Calculated properties

Q: What does DFT (r2SCAN) give for La2Si3 [Cmcm]?
A: The Drude plasma energy ħΩ_p is 3.07 eV, the root mean square (RMS) electron velocity on the Fermi surface is 3.86 ×10⁵ m/s, the product of resistivity and mean free path is 23.0 ×10⁻¹⁶ Ω m², the minimum plasma frequency is 2.17 eV, the plasma frequency along the direction where it is highest is 3.98 eV and the ρλ product along the best axis is 15.0 ×10⁻¹⁶ Ω m².

Q: What does DFT (r2SCAN) give for O5SSn [C2/c, no. 15]?
A: The hole band mass in a direction inclined at 7° to [001] is 2.9 m₀ and the hole eff. mass (7° from bc-plane normal) is 14 m₀.

Task: estimate the r²SCAN with spin–orbit coupling result for Al2Mg2Se5 [P-3m1, no. 164].
Answer: energy separation of the spin-split valence bands 0.00 meV, valence-band spin-splitting strength α_v 0.00 eV Å, spin-orbit-induced spin splitting in the conduction band 0.00 meV and CB spin-splitting coefficient α 0.00 eV Å

Task: estimate the r²SCAN+rVV10 with HSE06 band edges result for As vacancy in CuAsO4 [C2/m] (remark: further charges may be stable).
Answer: E_ZPL (electron capture, initial charge +1) 1.25 eV, reorganization energy for electron capture by the q = +1 defect 0.44 eV, E_em (radiative e⁻ capture, initial charge +1) 0.81 eV and emission FWHM at 300 K for electron capture in charge state +1 0.37 eV

Q: What does DFT (r2SCAN) give for Ir2Te3 [R-3c, no. 167]?
A: The N(E_F) with SOC is 0.08 per eV per atom.

Q: What does r²SCAN+rVV10 give for C13H9CoNO5 [C2/c, no. 15]?
A: The electron density-of-states effective mass is 2.5 m₀, the effective density of states for electrons at T = 300 K is 9.7e+19 per cm³, the energy distance to the next-lowest conduction band with the same spin orientation is 0.00 eV, the spin splitting between the conduction band edges is 0.27 eV, the m_h* is 8.1 m₀ and the DOS effective mass m*_DOS (holes) is 5.7 m₀.

Task: estimate the DFT (r2SCAN) result for HgCrPuO6 [P21/c].
Answer: Cr–O nearest-neighbor distance 1.60 angstrom, Pu–O nearest-neighbor distance 1.84 angstrom and Hg–O nearest-neighbor distance 2.01 angstrom

Task: estimate the r²SCAN+rVV10 result for glassy As16P5Se79 (remark: a learned potential made the glass).
Answer: mean Z*_As 1.71 e, mean Z*_P 1.72 e and mean Z*_Se -0.45 e

Task: estimate the r²SCAN+U+rVV10 result for Cl6FeInRb [C2, no. 5].
Answer: average volume per atom 29.2 Å^3/atom

Q: What does DFT (r2SCAN) give for MgS8Ti4 [R-3m, no. 166]?
A: The magnetization is 0.065 T and the spin polarization ratio at the Fermi level is 39 %.

Q: What does hybrid DFT (HSE06) give for moly disilicide (MoSi2) [P4/mmm, no. 123] (in the unit cell of FeSi2)?
A: The wavenumber of the lowest-lying optical phonon at the Brillouin zone centre (negative if imaginary) is 224.4 cm^-1.

Task: estimate the DFT (r2SCAN) result for SrPdCuAs2 [P4/nmm].
Answer: reflectance trough wavelength 450 nm and R_min at the reflectivity dip 25 %